Simulation summary

Compound & Symmetry & Method & Result \\
\hline
Ir$_3$Rh & P6$_3$/mmc, No. 194 & r2SCAN & cell volume 226.9 Å³; number of formula units Z 4; volume per atom 14.18 Å³ \\
HfTaVC$_2$ & R3m, No. 160 & r2SCAN & unit cell volume (hexagonal axes, 15 atoms) 187.3 Å³ \\
V3S & I-42m & PBE & unit cell volume 405.1 Å³; number of atoms in the cell 32 \\
ZnAl2S4 & P-3m1 & r2SCAN+D4 & unit-cell volume 140.5 Å³; number of formula units Z 1 \\
AgBiO$_2$ & R-3m, No. 166 & r2SCAN & unit cell volume (hexagonal axes, Z = 3) 220.4 Å³ \\
GaAl$_3$PSb$_3$ & Cm, No. 8 & rMS-RPBEl & volume of the unit cell 439.4 Å³; number of atoms in the cell 16; volume per atom 27.46 Å³ \\
AcI$_2$ & P-3m1, No. 164 & r2SCAN+rVV10 & unit cell volume (3 atoms) 127.2 Å³ \\
Pt$_3$Cu & I4/mmm, No. 139 & EAM (force field) & unit-cell volume (Z = 2) 111.4 Å³; volume per atom 13.92 Å³ \\
Cd$_3$ZnTe$_4$ & P-43m, No. 215 & Stillinger-Weber (force field) & unit cell volume 260.1 Å³; number of formula units Z 1 \\
IrCuZnGa & I-4m2 & r2SCAN+SOC & unit-cell volume 106.3 Å³; number of atoms in the cell 8 \\
CaCu5-type YFe$_5$ & P6/mmm, No. 191 & r2SCAN & conventional cell volume 89.64 Å³; number of atoms in the cell 6 \\
Ca$_4$Ni$_2$RhC$_5$ & C2/m, No. 12 & r2SCAN & unit cell volume 384.0 Å³; number of atoms in the cell 24 \\
Rb$_2$Li$_2$P$_2$S$_6$ & C2/m, No. 12 & r2SCAN+rVV10 & conventional cell volume 601.9 Å³; number of atoms in the cell 24 \\
VAu5 & P2/m & PBEsol & unit-cell volume 99.84 Å³; number of formula units Z 1 \\
PdPtCo$_2$O$_4$ & C2/m, No. 12 & PBE & unit-cell volume 168.4 Å³; number of atoms in the cell 16 \\
LiHSbNbO6 & R3 & SevenNet-l3i5+D3(BJ) (machine-learned potential) & unit cell volume (hexagonal axes) 294.3 Å³; number of atoms in the cell 30 \\
ScZrRuPd & F-43m, No. 216 & r2SCAN & volume of the unit cell (16 atoms) 279.7 Å³ \\
molybdic oxide & Pna2$_1$, No. 33 & r2SCAN+U & cell volume (16 atoms) 216.3 Å³ \\
γ′-gallium(II) selenide & - & r2SCAN+D4 & unit cell volume (hexagonal axes) 296.6 Å³; number of formula units Z 6; volume per atom 24.72 Å³ \\
TiVO$_4$ & Imm2, No. 44 & PBEsol & unit cell volume (12 atoms) 131.0 Å³; volume per atom 10.92 Å³ \\
SrNiPb$_3$ & I4mm, No. 107 & PBEsol & volume of the conventional unit cell (Z = 2) 265.6 Å³ \\
Ca2MoNi3P4 & P-4m2 & r2SCAN & cell volume V 150.4 Å³; number of atoms in the cell 10 \\
Pb$_7$STe$_6$ & R-3m, No. 166 & PET-OMAD-S (machine-learned potential) & unit cell volume (hexagonal axes) 1354 Å³; number of formula units Z 3; volume per atom 32.23 Å³ \\
Cd3Te2S & P3m1 & HSE06 & unit-cell volume (Z = 1) 191.3 Å³ \\
Co$_6$ZnAl$_5$ & Cmmm, No. 65 & r2SCAN & cell volume V 270.7 Å³; number of formula units Z 2 \\
Sr$_3$MgO$_4$ & Pm-3m, No. 221 & PBE+D3(BJ) & volume of the unit cell (8 atoms) 125.5 Å³ \\
MgMnTe4 & P21/c & SevenNet-0 (machine-learned potential) & cell volume V (12 atoms) 341.8 Å³ \\
Sn7Ge3PbSi & P3m1 & PBEsol & unit cell volume 370.7 Å³; number of formula units Z 1 \\
CdBiP & C2, No. 5 & PBEsol & cell volume 321.0 Å³; number of atoms in the cell 12 \\
Ca$_3$Mg$_2$Ge$_4$ & C2/m, No. 12 & WC & conventional cell volume (18 atoms) 416.6 Å³ \\
Mg$_2$ZrIr$_3$ & Cmmm, No. 65 & PET-OMAD-S (machine-learned potential) & volume of the unit cell (Z = 4) 372.4 Å³ \\
NbCo$_4$Al$_3$ & P4/mmm, No. 123 & LDA & volume of the conventional unit cell (8 atoms) 91.95 Å³ \\